Formula	Symmetry	Functional	Isochoric heat capacity (50 K) [J/(mol K)]	Isochoric heat capacity (100 K) [J/(mol K)]	Isochoric heat capacity (200 K) [J/(mol K)]	Isochoric heat capacity (298 K) [J/(mol K)]	Isochoric heat capacity (600 K) [J/(mol K)]	Isochoric heat capacity (1000 K) [J/(mol K)]
Na2CrH2F8	C2/m	r2SCAN+U	49	125	204	243	286	303